ZrAu₃Zn₆ (No. 11) by r2SCAN meta-GGA => per-atom electron population of the occupied Zr(4d) states 3.5, band center ε_4d − EF of occupied Zr states -2.10 eV, per-atom electron population of the occupied Au(5d) states 9.7, band center ε_5d − EF of occupied Au states -5.15 eV, per-atom electron population of the occupied Zn(3d) states 10, band center ε_3d − EF of occupied Zn states -7.68 eV
LaPdSn₃ (No. 107) by r2SCAN meta-GGA => L* 81, CIELAB red-green coordinate a* 0.00, yellowness (b*) 0.00, CIELAB chroma C* 0.00
Sr₅YZn₆ (No. 65) by r2SCAN meta-GGA => Drude plasma frequency 3.54 eV, RMS Fermi velocity 4.44 ×10⁵ m/s, λ × ρ0 19.1 ×10⁻¹⁶ Ω m², ħω_p,min 2.98 eV, highest plasma frequency ωp in any direction 3.83 eV, resistivity–mean free path product along the best axis 16.3 ×10⁻¹⁶ Ω m²
TaRuAs (No. 216), substitutional P impurity at the As site (P(As)), Δμ at the growth limit of lowest defect ΔHf by r2SCAN with HSE06 band edges => midgap formation energy 0.78 eV
Na2Cu2ZrS4 (C2/m), (001) surface, ending in Na over S, from the bulk band edges by HSE06 hybrid DFT => surface ionization potential (IP) 3.1 eV
SnSbAs (No. 156), 119Sn Mössbauer spectrum by r2SCAN+rVV10 => Sn Mössbauer isomer shift with respect to CaSnO₃ or SnO₂ 2.41 mm/s, Sn quadrupole splitting 0.08 mm/s, principal EFG component Vzz at the Sn site -0.97 ×10²¹ V/m², tin electric field gradient (EFG) asymmetry parameter 0.00
P(010)/TeO₂(101) by r2SCAN+rVV10 with HSE06 band edges => valence band step from TeO₂ to P 2.54 eV, conduction band step from TeO₂ to P -1.20 eV
Fe3ZnSb12 (R-3) by r2SCAN meta-GGA => slope of ln(magnetic moment) vs. ln(volume) 4.76, bulk modulus 52.0 GPa
ZnN₆ (No. 14), under uniaxial strain of +1.5% in the [010] direction, other dimensions fixed by HSE06+D3(BJ) => calculated E_gap 5.0 eV
Ti₆CCl₁₂ (No. 1) by r2SCAN+U => E_f -1.7 eV/atom
Ga3Ge2As3H4Cl4 (P3m1) by r2SCAN meta-GGA => calculated Kane energy at the minimum direct band gap 6.62 eV
interface between Au(111) and GaPO₄(01−12) by r2SCAN+rVV10 (remark: this method failed a lab check: a work of adhesion's change between two substrates) => ideal work of separation (W_sep) 0.36 J/m^2, work of adhesion (capped at twice the metal surface energy) 0.36 J/m^2, angle of contact 135 deg